DFT results

MgZnO2 (R-3m) / MACE-MPA-0 (machine-learned potential) / cell volume (hexagonal axes, 12 atoms): 118.8 Å³ / volume per atom: 9.900 Å³
PbVO3 (P4mm, #99) / r2SCAN+U / cell volume (Z = 1): 68.50 Å³